Simulation summary

* BaYb2Mo4O16 (space group C2/c): DFT (r2SCAN) electrons per atom (filled shells, Mo 4d) 3.4, band centre from the valence band top (filled shells, Mo 4d) -3.91 eV, electrons per atom (filled shells, O 2p) 4.8, band centre from the valence band top (filled shells, O 2p) -2.22 eV
* VF4 (space group Cmmm): r²SCAN+U+rVV10 shifted to the HSE06 gap refractive index at long wavelengths 1.67, electronic permittivity 2.78, refractive index at 589 nm 1.69, birefringence at long wavelengths 0.349, birefringence at 589 nm 0.377, Abbe number 37
* Cr2ReO6 (space group P42/mnm): r²SCAN+U formation energy -2.14 eV/atom
* Ca3(BO3)P (space group P63/mmc): DFT (r2SCAN) (remark: without LO-TO splitting) highest zone-center phonon frequency 1307 cm-1
* SrSnO2 (space group Pmmn): hybrid DFT (HSE06) calculated least direct gap 1.89 eV, calculated band gap with spin-orbit coupling 1.79 eV
* SrCd3O4 (space group Cmmm): hybrid DFT (HSE06) calculated least direct gap 1.43 eV, calculated band gap with spin-orbit coupling 1.43 eV
* Y2MgPdO6 (space group P21/c): DFT (r2SCAN) energy above hull 10 meV/atom, cohesive energy 5.84 eV/atom, density 5.90 g/cm³
* La3MnAlS7 (space group P63): DFT (r2SCAN) mean field temperature 398 K, Curie Weiss temperature -401 K, slowest magnon speed 1.3 km/s
* BaPd5Si2 (space group Immm): DFT (r2SCAN) unscreened plasma energy of free electrons 4.03 eV, least unscreened plasma energy over polarisations 3.32 eV, lowest plasmon 19.14 eV, plasmonic quality −ε1/ε2 at 633 nm 0.12, sunlight absorbed by an opaque piece 43 %, daylight through a 10 nm film 29 %
* Nb5GaAs2 (space group I4/mcm): DFT (r2SCAN) quadrupole coupling size (As) 79.5 MHz, highest NQR line (As) 41.0 MHz
* NaGdTe4 (space group P4/nbm): r²SCAN+rVV10 shifted to the HSE06 gap refractive index at 589 nm (across c) 4.76, refractive index at 589 nm (along c) 2.71
* AuCr2Se4 (space group Fd-3m): DFT (r2SCAN) mean phonon frequency (Au) 69 cm-1, mean phonon frequency (Cr) 206 cm-1, mean phonon frequency (Se) 156 cm-1